Computed values

Calculations on HgIn3F3 (P21/m) with r2SCAN+rVV10 yield a mean interband ε″ (800–2500 nm) of 11.
Calculations on SeTa2Te2 (C2/m) with r2SCAN+rVV10 yield a reflectance dip wavelength of 720 nm and a reflectance R(λ_dip) of 32 %.
Calculations on InGaTeS (Ima2) with PBEsol (remark: doubtful: the cell and its end members may not have kept one structure) yield a mixing enthalpy with respect to I4/mcm InGaTe2 and I4/mcm InGaS2 of 24.33 meV per atom.
Calculations on AlB2BiO6 (C2) with r2SCAN0 yield an enthalpy of formation of -2.48 eV per atom.
With r²SCAN, we obtain for C4Sc2TaW (P2/m) a bare plasma frequency ω_pl of 4.88 eV, a v_F,rms of 6.64 ×10⁵ m/s, a ρλ of 14.0 ×10⁻¹⁶ Ω m², a smallest principal plasma frequency of 4.61 eV, a highest plasma frequency ω_p in any direction of 5.05 eV and a best-axis ρλ of 13.4 ×10⁻¹⁶ Ω m².
With r²SCAN, we obtain for C6H22Cl7N4Rh (C2/c) a r²SCAN bandgap excluding SOC of 2.23 eV.
Calculations on p-type carriers in F5GaSr (C2/c) with HSE06 + SOC (remark: The holes are so heavy that they may hop rather than move in bands, which the calculation assumes) yield a Seebeck coefficient S at T = 300 K and doping concentration 1e+18 cm⁻³ of 814 μV K⁻¹, a Seebeck coefficient S at T = 300 K and doping concentration 1e+19 cm⁻³ of 615 μV K⁻¹, a Seebeck coefficient S at T = 300 K and doping concentration 1e+20 cm⁻³ of 417 μV K⁻¹ and a Seebeck coefficient S at T = 300 K and doping concentration 1e+21 cm⁻³ of 223 μV K⁻¹.
Calculations on BaLa4O9Sr2 (R3) with MACE-MPA-0 (machine-learned potential) yield a B_0 of 84 GPa.
Calculations on HRhV (P4/mmm) with r²SCAN yield a V_zz(V) of 0.60 ×10²¹ V/m², an asymmetry parameter η of the V EFG tensor of 0.00, a V NQCC (absolute value) of 0.760 MHz, a highest nuclear quadrupole resonance frequency of vanadium of 0.163 MHz, a V_zz(Rh) of 3.10 ×10²¹ V/m² and an asymmetry parameter η of the Rh EFG tensor of 0.00.
Calculations on Ir2Pt2Rh4W (C2/m) with r²SCAN yield a d_NN(Rh–Ir) of 2.64 Å, a d_NN(W–Ir) of 2.67 Å and a d_NN(Ir–Pt) of 2.70 Å.
Calculations on substitutional H on the C site in B4C (Cm) (Wyckoff position 2a (0.57, 0, 0.92)) with r2SCAN with HSE06 band edges yield a number of unpaired spins in charge state +1 of 0.00, a number of unpaired spins in charge state 0 of 1 and a number of unpaired spins in charge state -1 of 0.00.
With r2SCAN+rVV10, we obtain for Br2CuO2Sr2 (I4/mmm) (at a temperature of 600 K) a 50% quantile of the κ_L-weighted phonon frequency distribution of 67 cm⁻¹ and a 90% quantile of the κ_L-weighted phonon frequency distribution of 229 cm⁻¹.